DFT results

Calculations on LiMnF₄·H₂O (Pnma) with r2SCAN+U yield a net spin moment of 0.44 μB per atom. Calculations on LiMnF₃ (R3c) with r2SCAN+U yield a net spin moment of 0.00 μB per atom. With DFT-r2SCAN, we obtain for MnRu₆Al₅ (Cmmm) a net spin moment of 0.00 μB per atom. With DFT-r2SCAN, we obtain for La₄Co₂Cd₃ (P2/m) a net spin moment of 0.00 μB per atom. Calculations on Pu2O2S (P-3m1) (+0.8% uniaxial strain along [0001]) with PBEsol+U+SOC yield a net spin moment of 1.83 μB per atom. With DFT-r2SCAN, we obtain for Mn6Co5Ru (Immm) a net spin moment of 1.95 μB per atom. With DFT-r2SCAN, we obtain for FeGa₈Si₇O₂₈ (P1) (remark: the magnetic order is undecided) a net spin moment of 0.09 μB per atom. With BEEF-vdW, we obtain for MnSiO₃ clinopyroxene (remark: in its own antiferromagnetic order) a net spin moment of 0.00 μB per atom.